First-principles data

Q: What does r2SCAN+rVV10 give for monoclinic KTa$_2$Te$_4$ (C2/m)?
A: The unsigned quadrupole coupling constant (QCC) of Ta is 969 MHz and the frequency of the uppermost Ta NQR line is 196 MHz.

Q: What does r2SCAN give for orthorhombic Al$_2$MoO$_4$(TeO$_3$)$_2$ (Pnma)?
A: The unsigned quadrupole coupling constant (QCC) of Mo is 4.61 MHz and the frequency of the uppermost Mo NQR line is 1.33 MHz.

Task: estimate the r2SCAN result for Hf2MnPd (P4/mmm).
Answer: unsigned quadrupole coupling constant (QCC) of Mn 18.6 MHz, frequency of the uppermost Mn NQR line 5.58 MHz, V$_{zz}$ at the Pd nucleus -7.06 ×10²¹ V/m², quadrupole asymmetry parameter for palladium 0.00, unsigned quadrupole coupling constant (QCC) of Pd 113 MHz and frequency of the uppermost Pd NQR line 33.8 MHz

Task: estimate the r2SCAN result for orthorhombic CuInZrSe$_3$ (Cmcm).
Answer: unsigned quadrupole coupling constant (QCC) of In 23.8 MHz, frequency of the uppermost In NQR line 3.67 MHz, V$_{zz}$ at the Zr nucleus 2.38 ×10²¹ V/m², quadrupole asymmetry parameter for zirconium 0.99, unsigned quadrupole coupling constant (QCC) of Zr 10.1 MHz and frequency of the uppermost Zr NQR line 2.68 MHz

Task: estimate the r2SCAN+rVV10 result for CsLiBeBr4 (P21/m).
Answer: unsigned quadrupole coupling constant (QCC) of Li 0.013 MHz, frequency of the uppermost Li NQR line 0.007 MHz, V$_{zz}$ at the Be nucleus -0.12 ×10²¹ V/m², quadrupole asymmetry parameter for beryllium 0.96, unsigned quadrupole coupling constant (QCC) of Be 0.153 MHz and frequency of the uppermost Be NQR line 0.088 MHz

Task: estimate the r2SCAN result for orthorhombic CaCu$_2$Zn$_5$ (Immm).
Answer: unsigned quadrupole coupling constant (QCC) of Cu 6.32 MHz and frequency of the uppermost Cu NQR line 3.16 MHz

Task: estimate the r2SCAN+U result for tetragonal BaCuF$_4$ (I4/mcm).
Answer: unsigned quadrupole coupling constant (QCC) of Cu 73.6 MHz, frequency of the uppermost Cu NQR line 36.8 MHz, V$_{zz}$ at the F nucleus 8.73 ×10²¹ V/m² and quadrupole asymmetry parameter for fluorine 0.30

Q: What does r2SCAN+rVV10 give for Pb2(HF2)(PF6)F2 (P-1)?
A: The unsigned quadrupole coupling constant (QCC) of H is 0.061 MHz and the frequency of the uppermost H NQR line is 0.049 MHz.

Q: What does r2SCAN+rVV10 give for rhombohedral RbNa$_2$LaBr$_6$ (R3)?
A: The unsigned quadrupole coupling constant (QCC) of La is 3.78 MHz and the frequency of the uppermost La NQR line is 0.810 MHz.

Q: What does r2SCAN give for monoclinic Rb$_2$SrCu$_3$F$_{12}$ (C2/m)?
A: The unsigned quadrupole coupling constant (QCC) of Sr is 60.0 MHz and the frequency of the uppermost Sr NQR line is 9.94 MHz.

Task: estimate the r2SCAN result for Ac2O(CN2)2 (C2/c).
Answer: unsigned quadrupole coupling constant (QCC) of O 0.422 MHz and frequency of the uppermost O NQR line 0.118 MHz

Task: estimate the r2SCAN result for hexagonal MgCo$_6$Ge$_6$ (P6/mmm).
Answer: unsigned quadrupole coupling constant (QCC) of Co 25.4 MHz and frequency of the uppermost Co NQR line 5.22 MHz

Task: estimate the r2SCAN result for hexagonal Ca$_2$NiZn$_2$P$_3$ (P6$_3$/mmc).
Answer: unsigned quadrupole coupling constant (QCC) of Zn 7.13 MHz and frequency of the uppermost Zn NQR line 2.14 MHz

Q: What does r2SCAN give for hexagonal BaPd$_3$Ga$_2$ (P6/mmm)?
A: The unsigned quadrupole coupling constant (QCC) of Pd is 104 MHz, the frequency of the uppermost Pd NQR line is 29.7 MHz, the V$_{zz}$ at the Ga nucleus is -6.88 ×10²¹ V/m², the quadrupole asymmetry parameter for gallium is 0.00, the unsigned quadrupole coupling constant (QCC) of Ga is 28.5 MHz and the frequency of the uppermost Ga NQR line is 14.2 MHz.

Task: estimate the r2SCAN+rVV10 result for orthorhombic Ba(SCN)Cl·H$_2$O (Pnma).
Answer: unsigned quadrupole coupling constant (QCC) of Cl 1.99 MHz and frequency of the uppermost Cl NQR line 0.996 MHz

Q: What does r2SCAN give for cubic bismuth pyrotitanate (Fd-3m)?
A: The unsigned quadrupole coupling constant (QCC) of Ti is 16.1 MHz and the frequency of the uppermost Ti NQR line is 3.46 MHz.

Q: What does r2SCAN give for VMo2Ge (P42/mmc)?
A: The unsigned quadrupole coupling constant (QCC) of Mo is 2.25 MHz, the frequency of the uppermost Mo NQR line is 0.645 MHz, the V$_{zz}$ at the Ge nucleus is -2.08 ×10²¹ V/m², the quadrupole asymmetry parameter for germanium is 0.36, the unsigned quadrupole coupling constant (QCC) of Ge is 9.85 MHz and the frequency of the uppermost Ge NQR line is 1.62 MHz.

Q: What does r2SCAN give for orthorhombic Ni$_5$AlB$_2$ (Immm)?
A: The unsigned quadrupole coupling constant (QCC) of B is 0.363 MHz and the frequency of the uppermost B NQR line is 0.183 MHz.

Q: What does r2SCAN+U give for monoclinic ZnNiAs$_2$O$_7$ (P2$_1$/c)?
A: The unsigned quadrupole coupling constant (QCC) of Ni is 26.2 MHz and the frequency of the uppermost Ni NQR line is 13.3 MHz.

Task: estimate the r2SCAN result for hexagonal Ca$_2$CuGe$_3$ (P6/mmm).
Answer: unsigned quadrupole coupling constant (QCC) of Ge 29.0 MHz and frequency of the uppermost Ge NQR line 4.81 MHz

Q: What does r2SCAN give for tetragonal HfPd$_4$Zn$_2$Sn (P4/mmm)?
A: The unsigned quadrupole coupling constant (QCC) of Pd is 83.6 MHz, the frequency of the uppermost Pd NQR line is 25.1 MHz, the V$_{zz}$ at the Sn nucleus is 2.80 ×10²¹ V/m² and the quadrupole asymmetry parameter for tin is 0.00.

Q: What does r2SCAN give for orthorhombic LaPt$_2$Zn (Pmmn)?
A: The unsigned quadrupole coupling constant (QCC) of Zn is 17.4 MHz and the frequency of the uppermost Zn NQR line is 5.08 MHz.

Task: estimate the r2SCAN result for tetragonal Ca$_2$Cu$_4$GeSb$_3$ (P-4m2).
Answer: unsigned quadrupole coupling constant (QCC) of Ge 71.9 MHz and frequency of the uppermost Ge NQR line 12.0 MHz

Q: What does r2SCAN give for monoclinic BiNb$_2$O$_6$ (C2/m)?
A: The unsigned quadrupole coupling constant (QCC) of Nb is 36.8 MHz and the frequency of the uppermost Nb NQR line is 6.13 MHz.